1. BSi2P [I-42d]: vdW-DF3-opt1 (remark: without LO-TO splitting) highest zone-center phonon frequency 755 cm-1
2. MnNi4 [I4/m, tetragonal]: DFT (r2SCAN) interband ε2 (0.5 eV) 49, interband ε2 (0.75 eV) 47, interband ε2 (1 eV) 41, interband ε2 (1.25 eV) 38, interband ε2 (1.5 eV) 30, interband ε2 (2 eV) 23